Simulation summary

| Crystal | Space group | System | Theory | Remark | Result |
|---|---|---|---|---|---|
| hexagonal intermetallic LaScNi4In2 | P-6m2 | - | PET-OMat-S (machine-learned potential) | - | volume 17.9 Å³ per atom |
| tetragonal Pt7Ge2Sb | I4/mmm | - | r²SCAN | - | absorption of a small sphere in water (400 to 700 nm) 14 μm²/μm³; absorption of a small sphere in water (700 to 1350 nm) 3.1 μm²/μm³ |
| rhombohedral Cs2RbNp3O12 (cesium rubidium neptunium oxide) | R-3m | - | r²SCAN | - | hole mass (in the ab plane) 4.2 m_e; hole mass (along c) 11 m_e |
| tetragonal YLuV2O8 (yttrium lutetium vanadium oxide) | I-4m2 | - | HISS | - | lowest optical phonon at the zone centre (negative if imaginary) 108.8 cm⁻¹ |
| orthorhombic intermetallic CrAgNi2 | F222 | - | PBEsol | - | density of states within about 0.4 eV of the Fermi level 1.022 states/eV per atom; largest spin moment on one atom 2.572 μB |
| GaV4Te8 | F-43m | - | HSE06 | - | calculated band gap 0.00 eV |
| monoclinic NbWS4 (niobium tungsten sulfide) | Cm | 2D sheet, thickness of 2 layers | r2SCAN+D3(BJ) | - | cleavage energy 0.50 J/m² |
| monoclinic Tl2ThTe3 (thallium thorium telluride) | C2/m | (001)-oriented surface | r²SCAN | - | surface energy 0.18 J/m² |
| orthorhombic intermetallic CaAgSn2 | Cmcm | - | r²SCAN | - | interband ε2 (3 eV) 16; interband ε2 (5 eV) 5.0 |
| YCuTe2 | P3m1 | Y on Cu's site, in the growth that favours it most | r2SCAN+rVV10 with HSE06 band edges | further charges may be stable | formation energy with Fermi level at valence band top (charge +2) 0.87 eV; formation energy with Fermi level at valence band top (charge +1) 1.45 eV |
| orthorhombic intermetallic Y2Pd5Ga3 | Cmc2_1 | - | r²SCAN | - | volume 17.4 Å³ per atom |
| CoWO3(BO3) | P1 | - | r2SCAN+U | - | largest atomic moment 3.00 μB; magnetisation 0.00 T; lead of parallel spins over the best other order -5.9 meV per magnetic atom |
| orthorhombic Cs2PdF3Cl | Amm2 | - | LC-ωPBE | - | lowest optical phonon at the zone centre (negative if imaginary) 45.39 cm⁻¹ |
| triclinic C16H12BF4FeNO2 | P-1 | - | r2SCAN+rVV10 | - | electron density of states mass 13 m_e; effective density of conduction states at 300 K 1.2e+21 per cm³; distance to the next conduction band 0.16 eV; hole mass 18 m_e; hole density of states mass 8.9 m_e; effective density of valence states at 300 K 6.6e+20 per cm³ |
| monoclinic Bi2ZnTiO6 (bismuth zinc titanium oxide) | Cm | hole-type charge carriers | HSE06 + SOC | - | highest power factor over relaxation time (300 K) 6.1 ×10¹⁰ W/(m K² s); highest power factor over relaxation time (600 K) 12 ×10¹⁰ W/(m K² s); highest power factor over relaxation time (900 K) 17 ×10¹⁰ W/(m K² s) |
| orthorhombic intermetallic SrMg6Ni6 | Immm | - | r²SCAN | - | electrons per atom (filled shells, Ni 3d) 9.1; band centre from the Fermi level (filled shells, Ni 3d) -1.49 eV |
| triclinic C26H18Br4CuN4O2 | P-1 | - | r2SCAN+rVV10 | - | formation energy -0.09 eV per atom |
| R-3m YOF(0001) on Fm-3m PbS(111) | - | - | r2SCAN+rVV10 | - | work of separation 0.17 J/m²; shortest distance across 2.94 Å; interface dipole -0.10 eV |
| monoclinic Zn2CoMnO4 (zinc cobalt manganese oxide) | Pm | start: HSE06 | spin-polarised G₀W₀@HSE06 (with r2SCAN+U's spin-orbit coupling added) | - | band gap by G0W0 from HSE06 with spin-orbit coupling 1.85 eV; splitting of the conduction edge between the spins by G0W0 from HSE06 with spin-orbit coupling 0.14 eV; margin from the conduction edge up to the lowest empty d level by G0W0 from HSE06 with spin-orbit coupling 2.82 eV |
| orthorhombic CrFe2P3 (chromium iron phosphide) | Pnma | double counting: fixed, bands: pbesol, kelvin: 600 | PBEsol+DMFT at 600 K with a fixed double counting | - | magnetic ions' share of the states at the poorer edge of the gap by DMFT, taken as 0 if there is no gap or a wide band sets it 0.00 % |
| monoclinic C2H6ClCuN7 | P2_1/c | - | r2SCAN+rVV10 | - | electron density of states mass 12 m_e; effective density of conduction states at 300 K 1.1e+21 per cm³; distance to the next conduction band of its spin 0.00 eV; hole mass 23 m_e; hole density of states mass 8.5 m_e; effective density of valence states at 300 K 6.2e+20 per cm³ |
| tetragonal intermetallic Y2MgRh4Ga3 | P-4m2 | - | r²SCAN | - | reflectance (450 nm) 58 %; reflectance (550 nm) 55 %; reflectance (633 nm) 56 %; reflectance (650 nm) 57 % |
| scheelite SrWO4 | I4_1/a | negative charge carriers (e⁻) | PBEsol on HSE06 bands + SOC | The conductivity mass isn't shown to be converged with the carriers' mesh of wavevectors; Along at least one direction, the mobility isn't converged; The power factor isn't converged with the carriers' mesh of wavevectors; At their thermal speed the carriers would travel less than 0.5 nm between collisions, so transport in bands, which the calculation assumes, doesn't hold | conductivity mass at 300 K (a) 2.5 m_e; conductivity mass at 300 K (c) 9.9 m_e |
| tetragonal Ni6InTe2 (nickel indium telluride) | I4mm | - | r²SCAN | - | plasma frequency 2.68 eV; rms Fermi velocity 2.92 ×10⁵ m/s; resistivity times mean free path 21.3 ×10⁻¹⁶ Ω m²; lowest plasma frequency 1.58 eV; highest plasma frequency 3.08 eV; resistivity times mean free path along best axis 16.0 ×10⁻¹⁶ Ω m² |
| rhombohedral Ca3SnI8 (calcium tin iodide) | R-3m | - | r2SCAN+rVV10 | - | mean Bader charge (Ca) 1.52 e; mean Bader charge (Sn) 0.97 e; mean Bader charge (I) -0.69 e |
| Mg6AuSn | P4/mmm | - | r²SCAN | - | states at the Fermi level per eV per atom of its element (Au 5d) 0.057; states at the Fermi level per eV per atom of its element (Sn 5s) 0.023; states at the Fermi level per eV per atom of its element (Sn 5p) 0.39 |
| tetragonal BiOCl | - | Sn_Bi | r2SCAN+rVV10 with HSE06 band edges | further charges may be stable | zero phonon line (hole capture at charge -1) 2.02 eV; relaxation energy (hole capture at charge -1) 0.91 eV; mean phonon energy (hole capture at charge -1) 37 meV; lower bound on the Huang Rhys factor (hole capture at charge -1) 24.3; classical barrier to nonradiative capture (hole capture at charge -1) 0.34 eV; emission peak if radiative (hole capture at charge -1) 1.11 eV |
| cubic intermetallic Pt3RhAl4 | Im-3m | - | HSE06 | doubtful: it includes the strain energy of another functional's geometry | energy of mixing from RhAl and PtAl in the Pm-3m structure 25.99 meV/atom |
| rhombohedral AlB4N5 | R3m | at 15 gigapascals | PBEsol | - | lowest optical phonon at the zone centre (negative if imaginary) 168.2 cm⁻¹; mean lattice thermal conductivity at 300 K 261.4 W/(m K); lattice thermal conductivity across the c axis at 300 K 345.8 W/(m K); mean lattice thermal conductivity at 300 K with a single isotope of each element 324.1 W/(m K) |
| LaBi3Te6 | P21/m | interstitial H | DD-RSH-CAM | - | transition level above valence band (+1/-1) 0.72 eV; transition level below conduction band (+1/-1) 0.35 eV |
| rhombohedral CoCrO3 (cobalt chromium oxide) | R-3 | (01-15)-oriented surface | r²SCAN | - | surface energy 1.93 J/m² |
| Fm-3m LaN(100) on Fm-3m Rb2TeCl6(100) | - | - | r2SCAN+rVV10 with HSE06 band edges | - | valence offset (film less substrate) 1.92 eV; conduction offset (film less substrate) -0.51 eV |